Computed values

Compound, Space group, Theory, Unit-cell volume [Å³], Number of atoms in the cell
NiAs-type barium monoxide, P6₃/mmc, hybrid DFT (HSE06), 81.68, 4